Calculated properties

Ca3 Na1 O6 Ru1 [R-3c, No. 167], temperature: 300; HSE06; share of the heat-carrying phonons' scattering that is by four-phonon collisions at 300 K by the Boltzmann equation in HSE06: 8.0 %; free path beyond which half of the heat is carried at 300 K by the Boltzmann equation in HSE06: 21.4 nm